Simulation summary

Bi$_{2}$Ir (space group C2/m)
functional: DFT (PBEsol)
unit cell volume: 302.3 Å³
number of formula units Z: 4
volume per atom: 25.19 Å³

Cu2Ta4O11 (space group C2/c)
functional: r2SCAN meta-GGA
unit cell volume (68 atoms): 833.7 Å³

InNi$_{2}$La (space group P6$_{3}$/mmc)
functional: SevenNet-l3i5 (machine-learned potential)
unit cell volume: 159.9 Å³
number of atoms in the cell: 8
volume per atom: 19.99 Å³

AlNiTi (space group P6$_{3}$/mmc)
functional: DFT (PBEsol)
cell volume: 80.77 Å³
number of formula units Z: 2

GaAu$_{7}$Ge$_{2}$ (space group Cmmm)
functional: r2SCAN meta-GGA
cell volume: 390.2 Å³
number of atoms in the cell: 20

Zr2PbN (space group P63/mmc)
functional: r2SCAN meta-GGA
cell volume V (8 atoms): 143.3 Å³

Al$_{2}$HgGeI$_{8}$ (space group C2/m)
functional: r²SCAN+rVV10
unit cell volume (24 atoms): 985.4 Å³

Ga3AlP2Sb2 (space group P3m1)
functional: MACE-MPA-0 (machine-learned potential)
cell volume: 203.7 Å³
number of atoms in the cell: 8

Al$_{9}$Pt$_{2}$La (space group I4$_{1}$/amd)
functional: r2SCAN meta-GGA
volume of the conventional unit cell (Z = 4): 819.4 Å³

SnGa$_{2}$BaS$_{6}$ (space group C2/c)
functional: r²SCAN+rVV10
cell volume V: 948.8 Å³
number of atoms in the cell: 40

AuCo$_{2}$Ti (space group P4/mmm)
functional: r2SCAN meta-GGA
cell volume V (Z = 1): 52.68 Å³
volume per atom: 13.17 Å³

Cu$_{3}$Au (space group Pmmm)
functional: DFT-LDA
volume of the conventional unit cell (4 atoms): 49.95 Å³

HfTe3 (space group P21/m)
functional: r²SCAN+D4
cell volume V (8 atoms): 235.1 Å³
volume per atom: 29.39 Å³

Bi4S3Te3 (space group P2/m)
functional: r²SCAN+D3(BJ)
volume of the conventional unit cell: 306.2 Å³
number of formula units Z: 1
volume per atom: 30.62 Å³

V2AlAs3 (space group I4/mmm)
functional: r²SCAN+rVV10
cell volume (12 atoms): 206.8 Å³
volume per atom: 17.23 Å³

NiPd$_{2}$ (space group Immm)
functional: MEAM (force field)
unit cell volume: 82.20 Å³
number of formula units Z: 2
volume per atom: 13.70 Å³

Be$_{2}$CaAs$_{2}$ (space group P-3m1)
functional: r2SCAN meta-GGA
volume of the unit cell (5 atoms): 88.20 Å³

NbLiB$_{4}$ (space group P6/mmm)
functional: r2SCAN meta-GGA
cell volume (6 atoms): 55.80 Å³
volume per atom: 9.300 Å³

Sn$_{4}$AuRb$_{3}$ (space group Pmmn)
functional: r2SCAN meta-GGA
volume of the conventional unit cell: 636.0 Å³
number of atoms in the cell: 16

Cs$_{2}$Se (space group Fm-3m)
functional: r²SCAN+D3(BJ)
volume of the unit cell (12 atoms): 589.6 Å³

InPdCa$_{2}$ (space group Cmmm)
functional: HSE06 hybrid DFT
cell volume V: 203.3 Å³
number of atoms in the cell: 8

SnGe3S6SeTe (space group R3m)
functional: DFT (PBEsol)
volume of the unit cell (hexagonal axes, 36 atoms): 766.2 Å³
volume per atom: 21.28 Å³

ScZrSnN (space group P-6m2)
functional: r2SCAN meta-GGA
unit cell volume: 136.7 Å³
number of formula units Z: 2

Pb$_{2}$Ni$_{2}$Fe (space group Pnma)
functional: DFT (PBE)
unit cell volume (Z = 4): 342.6 Å³

LaGaSi (space group Pmmm)
functional: HSE06 hybrid DFT
conventional cell volume (6 atoms): 134.0 Å³

HfTa6Nb2 (space group P-3m1)
functional: r2SCAN meta-GGA
unit-cell volume: 166.2 Å³
number of atoms in the cell: 9

Co$_{5}$Mn (space group Cmmm)
functional: r2SCAN meta-GGA
cell volume V (12 atoms): 136.3 Å³

Fe$_{3}$Li$_{3}$OF$_{7}$ (space group Cc)
functional: PBE+U
volume of the unit cell (Z = 4): 653.5 Å³
volume per atom: 11.67 Å³

AlInSb$_{2}$ (space group P4/mmm)
functional: optB88-vdW
conventional cell volume: 104.7 Å³
number of atoms in the cell: 4

SF$_{7}$B (space group P2$_{1}$3)
functional: r²SCAN+rVV10
unit cell volume: 477.7 Å³
number of atoms in the cell: 36
volume per atom: 13.27 Å³

MgCdZn3S5 (space group R3m)
functional: MACE-MPA-0+D3(BJ) (machine-learned potential)
unit cell volume (hexagonal axes): 634.6 Å³
number of formula units Z: 3
volume per atom: 21.15 Å³

Ba2ZrSnSe6 (space group P4/mmm)
functional: DFT (PBE)
unit cell volume (Z = 1): 309.2 Å³